DFT results

| compound | symmetry | functional | result |
|---|---|---|---|
| Ca2RhIrZn | Imm2 | DFT (r2SCAN) | mean spins with what they induce (Rh) 0.31 μB; mean spins with what they induce (Ir) 0.25 μB |
| AlVO3 | P-1, No. 2 | DFT (r2SCAN) | mean spins with what they induce (V) 1.9 μB |
| huntite-type ErFe3(BO3)4 | R32, No. 155 | r2SCAN+U | mean spins with what they induce (Fe) 5 μB |
| Zn3FeCr8S16 | R3m, No. 160 | DFT (r2SCAN) | mean spins with what they induce (Fe) 4 μB |
| Zr5MnAs3 | P63/mcm, No. 193 | DFT (r2SCAN) | mean spins with what they induce (Mn) 1.9 μB |
| 2H-CuCrO2 | - | r2SCAN+U | mean spins with what they induce (Cr) 3 μB |
| La2AgIn | Fm-3m, No. 225 | DFT (r2SCAN) | mean spins with what they induce (La) 0.16 μB |
| Sr2MnS2F2 | P-4m2, No. 115 | DFT (r2SCAN) | mean spins with what they induce (Mn) 4.84 μB |